DFT results

lanthanum bismuth oxide La6BiO12 in R-3, #148, (21-34) face, outermost layer 2 O, subsurface LaO by r2SCAN -> surface energy per unit area 0.9 J/m^2
Sc15MgGdBa15O40 in P1, #1, (001) face by r2SCAN -> surface energy per unit area 1.0 J/m^2
orthorhombic Sr2Ge in Pnma, (001) surface by r2SCAN -> surface energy per unit area 0.6 J/m^2
LaSI in Pmmn, #59, (001) face by r²SCAN+rVV10 -> surface energy per unit area 0.1 J/m^2
Na3Os4O12 in Im-3, (110) surface by r²SCAN+rVV10 -> surface energy per unit area 1.5 J/m^2
Pd-In compound Pd5In3 in Pbam, #55, (010) face, outermost layer half a plane of PdIn, subsurface Pd by r2SCAN -> surface energy per unit area 1.3 J/m^2
ClF6B in Amm2, #38, (011) face by r²SCAN+rVV10 (remark: perhaps lowered by a distortion) -> surface energy per unit area 0.3 J/m^2
Ba-Bi compound BaBi3 in Pm-3m, #221, (110) face by r²SCAN+rVV10 -> surface energy per unit area 0.5 J/m^2
orthorhombic Mn2B in Fddd, (100) surface by r2SCAN -> surface energy per unit area 2.6 J/m^2
CuGeO3 in Pmmn, (101) surface by r²SCAN+U+rVV10 -> surface energy per unit area 0.3 J/m^2
Ca-Rh-Bi compound CaRhBi in Pnma, #62, (110) face, thickness t = 7.9 Å by r2SCAN -> surface energy per unit area 1.0 J/m^2
samarium cobalt phosphide SmCo2P2 in I4/mmm, #139, (105) face by r2SCAN -> surface energy per unit area 1.4 J/m^2
La5Zn2Sn in I4/mcm, (101) surface, ending in half a plane of La over La and Zn by r2SCAN -> surface energy per unit area 0.9 J/m^2
Pt-Au-Cu compound Pt2Au2Cu3 in P-1, #2, (001) face, thickness t = 12.3 Å by PBEsol -> surface energy per unit area 1.8 J/m^2
barium copper thorium sulfide Ba2Cu2ThS5 in C2/m, #12, (10-1) face, outermost layer half a plane of Cu, subsurface S and S by r2SCAN -> surface energy per unit area 0.4 J/m^2
hafnium platinum nitride Hf3PtN in Pnma, #62, (110) face by r2SCAN -> surface energy per unit area 2.3 J/m^2